First-principles data

CuPtY₂ [Fm3̄m]
functional: mBEEF
unit cell volume (16 atoms): 335.0 Å³

B₂AsSb [R3m]
functional: GGA-PBE
unit cell volume (hexagonal axes): 194.1 Å³
number of formula units Z: 3

Be₂Co [Fd3̄m]
functional: GGA-PBE
unit-cell volume (Z = 8): 197.8 Å³
volume per atom: 8.240 Å³

ordered Ga₀.₂₅Al₀.₇₅Sb₀.₅As₀.₅ [Pmm2]
functional: DFT-LDA
volume of the conventional unit cell (8 atoms): 201.4 Å³

Sb₂S₃ [R3̄m]
functional: PET-OMat-S+D3(BJ) (machine-learned potential)
unit cell volume (hexagonal axes): 357.9 Å³
number of atoms in the cell: 15

Cu₄As [I4/m]
functional: r²SCAN
conventional cell volume (Z = 2): 125.1 Å³
volume per atom: 12.51 Å³

RuZrK₂O₆ [Fm3̄m]
functional: TPSS
unit cell volume (Z = 4): 522.4 Å³

ZnNb₅Zr₂ [R3̄m]
functional: r²SCAN
unit-cell volume (hexagonal axes): 450.0 Å³
number of atoms in the cell: 24

LiHgSeH [R-3m]
functional: HSE
cell volume (hexagonal axes): 449.4 Å³
number of formula units Z: 6

gamma-orthorhombic B
functional: HSE
unit cell volume: 193.5 Å³
number of atoms in the cell: 28

Sn₃Ge₅ [P4̄3m]
functional: r²SCAN
volume of the conventional unit cell: 218.1 Å³
number of formula units Z: 1

PbSe [P6₃/mmc]
functional: rVV10
conventional cell volume (Z = 2): 120.9 Å³
volume per atom: 30.24 Å³

In₃Ca [Pm3̄m]
functional: r²SCAN+rVV10
volume of the unit cell (4 atoms): 100.6 Å³

Co2NiBe2B [Cmcm]
functional: r²SCAN
volume of the unit cell (24 atoms): 194.4 Å³
volume per atom: 8.100 Å³

B2 CoAl [Pm-3m]
functional: GGA-PBEsol
conventional cell volume: 22.43 Å³
number of formula units Z: 1

AlGa₂In₃P₆ [Cm]
functional: GGA-PBEsol
unit cell volume: 545.8 Å³
number of formula units Z: 2
volume per atom: 22.74 Å³